Computed values

## Ti4N in Pm-3m
HSE06 hybrid DFT results
unit cell volume (5 atoms): 71.08 Å³
volume per atom: 14.22 Å³

## tetragonal PdCoTi2 in P4/mmm, tetragonal
r2SCAN meta-GGA results
unit cell volume: 56.26 Å³
number of formula units Z: 1

## monoclinic GeBrCl in Pc, monoclinic
optB86b-vdW results
unit cell volume (12 atoms): 335.9 Å³

## monoclinic UTl2Cl6 in C2/m, monoclinic
r2SCAN+U results
unit cell volume (18 atoms): 568.3 Å³